When PbCuMn2Cl8 (Cmmm) is calculated with r2SCAN+U+rVV10, the electron density of states mass is 5.4 m_e, the effective density of conduction states at 300 K is 3.1e+20 per cm³, the distance to the next conduction band of its spin is 3.41 eV, the hole mass is 1.3 m_e, the hole density of states mass is 3.8 m_e and the effective density of valence states at 300 K is 1.9e+20 per cm³. When monoclinic C12H11ClN2O8 (C2/c) is calculated with r2SCAN+rVV10, the electron density of states mass is 4.5 m_e, the effective density of conduction states at 300 K is 2.4e+20 per cm³, the distance to the next conduction band is 0.05 eV, the hole density of states mass is 32 m_e, the effective density of valence states at 300 K is 4.5e+21 per cm³ and the distance to the next valence band is 0.00 eV. When cubic CaCs4Ge3Br12 (Im-3m) is calculated with r2SCAN+rVV10, the electron density of states mass is 1.5 m_e, the effective density of conduction states at 300 K is 4.8e+19 per cm³, the distance to the next conduction band is 0.00 eV, the hole mass is 0.24 m_e, the hole density of states mass is 0.22 m_e and the effective density of valence states at 300 K is 2.6e+18 per cm³. When triclinic C6H10NO5P (P-1) is calculated with r2SCAN+rVV10, the electron density of states mass is 4.8 m_e, the effective density of conduction states at 300 K is 2.7e+20 per cm³, the distance to the next conduction band is 0.30 eV, the hole mass is 9.0 m_e, the hole density of states mass is 8.6 m_e and the effective density of valence states at 300 K is 6.3e+20 per cm³. We ran r2SCAN+U+rVV10 on triclinic VNCl4 (P-1) and found that its electron density of states mass is 16 m_e, its effective density of conduction states at 300 K is 1.6e+21 per cm³, its distance to the next conduction band is 0.01 eV, its hole mass is 2.5 m_e, its hole density of states mass is 2.8 m_e and its effective density of valence states at 300 K is 1.2e+20 per cm³. We ran r2SCAN+rVV10 on monoclinic DyLaRb2S4 (P2/m) and found that its electron density of states mass is 0.97 m_e, its effective density of conduction states at 300 K is 2.4e+19 per cm³, its distance to the next conduction band is 0.05 eV, its hole mass is 1.1 m_e, its hole density of states mass is 1.6 m_e and its effective density of valence states at 300 K is 5.2e+19 per cm³. We ran r2SCAN meta-GGA on BaLa2WO7 (P21/c) and found that its electron density of states mass is 4.0 m_e, its effective density of conduction states at 300 K is 2e+20 per cm³, its distance to the next conduction band is 0.00 eV, its hole mass is 6.7 m_e, its hole density of states mass is 8.1 m_e and its effective density of valence states at 300 K is 5.8e+20 per cm³. When monoclinic BaBOF3 (P21/c) is calculated with r2SCAN meta-GGA, the electron density of states mass is 0.55 m_e, the effective density of conduction states at 300 K is 1e+19 per cm³, the distance to the next conduction band is 0.24 eV, the hole mass is 7.6 m_e, the hole density of states mass is 7.9 m_e and the effective density of valence states at 300 K is 5.6e+20 per cm³. When orthorhombic Y2Se2S (Cmcm) is calculated with r2SCAN meta-GGA, the electron density of states mass is 0.59 m_e, the effective density of conduction states at 300 K is 1.1e+19 per cm³, the distance to the next conduction band is 0.63 eV, the hole mass is 0.60 m_e, the hole density of states mass is 0.66 m_e and the effective density of valence states at 300 K is 1.3e+19 per cm³. When tetragonal NbEuNaKO5 (P4/nmm) is calculated with r2SCAN meta-GGA, the electron density of states mass is 11 m_e, the effective density of conduction states at 300 K is 9e+20 per cm³, the distance to the next conduction band of its spin is 3.29 eV, the hole mass is 5.9 m_e, the hole density of states mass is 10 m_e and the effective density of valence states at 300 K is 8.2e+20 per cm³. We ran r2SCAN+U+rVV10 on trigonal MnSrCs2Br6 (P-3m1) and found that its electron density of states mass is 3.4 m_e, its effective density of conduction states at 300 K is 1.6e+20 per cm³, its distance to the next conduction band of its spin is 0.19 eV, its hole mass is 2.1 m_e, its hole density of states mass is 4.8 m_e and its effective density of valence states at 300 K is 2.6e+20 per cm³. We ran r2SCAN+rVV10 on monoclinic WKRbS4 (P21/m) and found that its electron density of states mass is 3.9 m_e, its effective density of conduction states at 300 K is 2e+20 per cm³, its distance to the next conduction band is 0.05 eV, its hole mass is 1.3 m_e, its hole density of states mass is 2.7 m_e and its effective density of valence states at 300 K is 1.1e+20 per cm³. When orthorhombic Rb2HPO3 (Pnma) is calculated with r2SCAN meta-GGA, the electron density of states mass is 2.7 m_e, the effective density of conduction states at 300 K is 1.1e+20 per cm³, the distance to the next conduction band is 0.00 eV, the hole mass is 5.6 m_e, the hole density of states mass is 6.9 m_e and the effective density of valence states at 300 K is 4.5e+20 per cm³. When monoclinic TiCoRbS3 (P21/m) is calculated with r2SCAN meta-GGA, the electron density of states mass is 1.7 m_e, the effective density of conduction states at 300 K is 5.7e+19 per cm³, the distance to the next conduction band of its spin is 0.07 eV, the hole mass is 4.3 m_e, the hole density of states mass is 6.9 m_e and the effective density of valence states at 300 K is 4.6e+20 per cm³. We ran r2SCAN meta-GGA on Ba2Bi2O5 (P21/c) and found that its electron density of states mass is 0.62 m_e, its effective density of conduction states at 300 K is 1.2e+19 per cm³, its distance to the next conduction band is 0.94 eV, its hole mass is 1.7 m_e, its hole density of states mass is 1.7 m_e and its effective density of valence states at 300 K is 5.8e+19 per cm³. We ran r2SCAN+U on orthorhombic CoTeO3 (Pnma) and found that its electron density of states mass is 9.2 m_e, its effective density of conduction states at 300 K is 7e+20 per cm³, its distance to the next conduction band of its spin is 0.00 eV, its hole mass is 2.3 m_e, its hole density of states mass is 3.4 m_e and its effective density of valence states at 300 K is 1.6e+20 per cm³.